Tl2Mo6Te3S3 [P-6]
functional: r2SCAN
conventional cell volume: 343.0 Å³
number of formula units Z: 1
volume per atom: 24.50 Å³

SnSi3Ge4 [Amm2]
functional: MACE-MPA-0 (machine-learned potential)
cell volume V: 373.6 Å³
number of formula units Z: 2
volume per atom: 23.35 Å³

ScGaS2Se [P2/m]
functional: PET-OMat-S (machine-learned potential)
unit-cell volume (Z = 1): 113.6 Å³

Cs2PdIrO4 [Amm2]
functional: r2SCAN
unit cell volume (16 atoms): 392.6 Å³
volume per atom: 24.54 Å³

Au3Sn2Sb2 [P-1]
functional: PBEsol
cell volume V: 166.6 Å³
number of formula units Z: 1

tetragonal double perovskite strontium iron niobate
functional: optPBE-vdW
remark: not the ground state; doubtful
cell volume V: 248.0 Å³
number of formula units Z: 2

K5H4F [Immm]
functional: r2SCAN
volume of the unit cell: 432.0 Å³
number of formula units Z: 2
volume per atom: 21.60 Å³

Mn4N3 [I4/mmm]
functional: r2SCAN
conventional cell volume: 141.5 Å³
number of atoms in the cell: 14